We ran HSE03 on trigonal InBPSb (No. 156) and found that its unit cell volume is 86.82 Å³ and its number of formula units Z is 1.
When LaNiPH2 (P63/mmc) is calculated with r²SCAN, the unit cell volume (10 atoms) is 123.6 Å³.
When cubic LiRh2As (lithium rhodium arsenide) (No. 225) is calculated with GGA-PBEsol, the unit cell volume is 200.3 Å³ and the number of formula units Z is 4.
We ran GGA-PBEsol on SnGeO4 (Cmmm) and found that its unit cell volume (12 atoms) is 129.3 Å³.